Computed values

compound; space group; system; theory; remark; result
46.5ZnO·16.3In2O3·20.9HfO2·16.3GeO2 glass; -; -; r²SCAN+rVV10; a learned potential made the glass; "average Born effective charge of Ge 3.43 e; average Born effective charge of Hf 4.82 e; average Born effective charge of In 3.27 e; average Born effective charge of O -2.14 e; average Born effective charge of Zn 2.17 e"
La8SnBi5; I-4; (101)-oriented surface, LaBi termination above 2 La and, on the other side, Bi termination above La, Bi and 2 La; r²SCAN+rVV10; -; "surface energy averaged over both terminations 0.97 J/m^2; mean tensile surface stress τ (in-plane average) 0.4 N/m"